Calculated properties

YSGG garnet by r2SCAN → rms displacement along one axis at 298 K (Y) 0.066 Å, rms displacement along one axis at 298 K (Sc) 0.063 Å, rms displacement along one axis at 298 K (Ga) 0.063 Å, rms displacement along one axis at 298 K (O) 0.074 Å
MgZnSeS [P3m1] by r2SCAN → rms displacement along one axis at 298 K (Mg) 0.114 Å, rms displacement along one axis at 298 K (Zn) 0.114 Å, rms displacement along one axis at 298 K (Se) 0.101 Å, rms displacement along one axis at 298 K (S) 0.104 Å
ferric hypophosphite (Fe(H2PO2)3) [R-3] by r2SCAN+rVV10 → rms displacement along one axis at 298 K (Fe) 0.103 Å, rms displacement along one axis at 298 K (H) 0.179 Å, rms displacement along one axis at 298 K (P) 0.104 Å, rms displacement along one axis at 298 K (O) 0.127 Å
Y3AlTiS7 [P63] by r2SCAN → rms displacement along one axis at 298 K (Y) 0.094 Å, rms displacement along one axis at 298 K (Al) 0.088 Å, rms displacement along one axis at 298 K (Ti) 0.082 Å, rms displacement along one axis at 298 K (S) 0.089 Å
TmWO4Cl [P-1] by r2SCAN → rms displacement along one axis at 298 K (Tm) 0.082 Å, rms displacement along one axis at 298 K (W) 0.079 Å, rms displacement along one axis at 298 K (O) 0.114 Å, rms displacement along one axis at 298 K (Cl) 0.125 Å
Ba2CaAl2As4 [C2/m] by r2SCAN+rVV10 → rms displacement along one axis at 298 K (Ba) 0.107 Å, rms displacement along one axis at 298 K (Ca) 0.098 Å, rms displacement along one axis at 298 K (Al) 0.095 Å, rms displacement along one axis at 298 K (As) 0.093 Å
gallosilicate bromide sodalite (Na4Ga3Si3O12Br) by r2SCAN → rms displacement along one axis at 298 K (Na) 0.132 Å, rms displacement along one axis at 298 K (Ga) 0.086 Å, rms displacement along one axis at 298 K (Si) 0.082 Å, rms displacement along one axis at 298 K (O) 0.110 Å, rms displacement along one axis at 298 K (Br) 0.157 Å
L12 Ni3Ge by r2SCAN → rms displacement along one axis at 298 K (Ni) 0.070 Å, rms displacement along one axis at 298 K (Ge) 0.067 Å
Sr6ZrO8 [Fm-3m] by r2SCAN → rms displacement along one axis at 298 K (Sr) 0.081 Å, rms displacement along one axis at 298 K (Zr) 0.061 Å, rms displacement along one axis at 298 K (O) 0.082 Å
Ta2Sb2S7 [Imm2] by r2SCAN+rVV10 → rms displacement along one axis at 298 K (Ta) 0.087 Å, rms displacement along one axis at 298 K (Sb) 0.119 Å, rms displacement along one axis at 298 K (S) 0.099 Å
Mn2GaCr3S8 [R-3m] by r2SCAN → rms displacement along one axis at 298 K (Mn) 0.090 Å, rms displacement along one axis at 298 K (Ga) 0.093 Å, rms displacement along one axis at 298 K (Cr) 0.076 Å, rms displacement along one axis at 298 K (S) 0.082 Å
InHf2(PO4)3 [R-3c] by r2SCAN → rms displacement along one axis at 298 K (In) 0.216 Å, rms displacement along one axis at 298 K (Hf) 0.065 Å, rms displacement along one axis at 298 K (P) 0.072 Å, rms displacement along one axis at 298 K (O) 0.117 Å